orthorhombic Y2TlTe in No. 63 by r2SCANh -> unit cell volume 458.7 Å³, number of atoms in the cell 16
cubic Ti4Ni5Ge4 in No. 215 by DFT-PBE -> unit cell volume 188.2 Å³, number of atoms in the cell 13
triclinic InNpO4(OH)2 in No. 2 by DFT-r2SCAN -> unit cell volume 116.8 Å³, number of formula units Z 1, volume per atom 11.68 Å³
tetragonal ScGaN2 in No. 123 by DFT-PBEsol -> unit cell volume 41.70 Å³, number of formula units Z 1
hexagonal Y2InGaS6 in No. 187 by DFT-PBEsol -> unit cell volume 232.3 Å³, number of formula units Z 1
tetragonal Fe2Co3Pt7Ni2 in No. 99 by SevenNet-0 (machine-learned potential) -> unit cell volume (14 atoms) 189.6 Å³
trigonal CdBeSSe in No. 156 by MACE-MPA-0 (machine-learned potential) -> unit cell volume 259.9 Å³, number of atoms in the cell 12, volume per atom 21.66 Å³
L10 NiFe by EAM (force field) -> unit cell volume (2 atoms) 22.67 Å³
rhombohedral AgSbS2 in No. 148 by PET-MAD-S 1.6 (machine-learned potential) -> unit cell volume (hexagonal axes) 1692 Å³, number of formula units Z 18
Li2CoNiO4 in C2/m by DFT-PBEsol -> unit cell volume (Z = 2) 129.4 Å³
orthorhombic Mg3Au5 in No. 65 by DFT-r2SCAN -> unit cell volume 278.4 Å³, number of atoms in the cell 16, volume per atom 17.40 Å³
triclinic Ga5V4O16(PO4)·H2O in No. 1 by DFT-r2SCAN -> unit cell volume 560.7 Å³, number of atoms in the cell 33, volume per atom 16.99 Å³
Ti2Mn3Au in P63/mmc by MACE-MPA-0 (machine-learned potential) -> unit cell volume (Z = 2) 170.3 Å³
trigonal Se in No. 152 by r2SCAN+D3(BJ) (remark: doubtful: it relaxed to a cell whose proportions differ from the given one's by over 8%) -> unit cell volume 80.76 Å³, number of atoms in the cell 3, volume per atom 26.92 Å³
tetragonal BaMgPd in No. 129 by DFT-r2SCAN -> unit cell volume (Z = 2) 171.7 Å³, volume per atom 28.61 Å³
orthorhombic Au4InSb3 in No. 65 by DFT-r2SCAN -> unit cell volume (Z = 2) 368.4 Å³
tetragonal Pb2HfTiO6 in No. 107 by r2SCAN+rVV10 -> unit cell volume (20 atoms) 263.8 Å³
B2 TiRu in No. 221 by CHGNet 0.3.0 (machine-learned potential) -> unit cell volume (2 atoms) 29.37 Å³
monoclinic MgZn4InAlO8 in No. 6 by DFT-r2SCAN -> unit cell volume (30 atoms) 345.6 Å³, volume per atom 11.52 Å³
YNbO4 in Cmc21 by DFT-r2SCAN -> unit cell volume (24 atoms) 314.5 Å³
monoclinic HfTe3 in No. 11 by HSE06+D3(BJ) -> unit cell volume 214.0 Å³, number of atoms in the cell 8
CsCoS2 in Immm by MACE-MPA-0 (machine-learned potential) (remark: doubtful: it relaxed to a cell whose proportions differ from the given one's by over 8%) -> unit cell volume (16 atoms) 450.0 Å³
CuIn2SbSe2 in F222 by DFT-PBEsol -> unit cell volume 658.2 Å³, number of formula units Z 4, volume per atom 27.42 Å³
orthorhombic CaCuSi2 in No. 63 by DFT-r2SCAN -> unit cell volume (16 atoms) 279.4 Å³
Y2AgSn in P21/m by DFT-r2SCAN -> unit cell volume (Z = 2) 210.5 Å³
rhombohedral Ta3Nb3HgSn in No. 146 by DFT-PBE -> unit cell volume (hexagonal axes, 24 atoms) 449.6 Å³, volume per atom 18.73 Å³
tetragonal TaW5Mo4 in No. 123 by DFT-PBEsol -> unit cell volume (10 atoms) 157.3 Å³
hexagonal VAu3 in No. 194 by SevenNet-0 (machine-learned potential) -> unit cell volume (Z = 2) 138.7 Å³, volume per atom 17.34 Å³
tetragonal Ba6GeSnO2 in No. 123 by SevenNet-0 (machine-learned potential) -> unit cell volume (10 atoms) 331.9 Å³, volume per atom 33.19 Å³
hexagonal HfZrBiP in No. 186 by DFT-r2SCAN -> unit cell volume 173.0 Å³, number of formula units Z 2, volume per atom 21.63 Å³
tetragonal Mg4MnO5 in No. 87 by r2SCAN+U -> unit cell volume 193.6 Å³, number of atoms in the cell 20, volume per atom 9.680 Å³
trigonal BaSr2Nb3O9 in No. 164 by MACE-MPA-0 (machine-learned potential) -> unit cell volume (15 atoms) 207.2 Å³